DFT results

## Ba3Si2P4 (C2/c)
r2SCAN+rVV10 results
E_above_hull: 99 meV atom⁻¹
energy of cohesion: 4.31 eV/atom
crystal density: 4.11 g/cm³

## rhombohedral Sc4Ni2ZnGa (#166)
r²SCAN results
NN Sc–Zn separation: 2.79 angstrom
NN Sc–Ni separation: 2.80 angstrom
NN Sc–Ga separation: 2.82 angstrom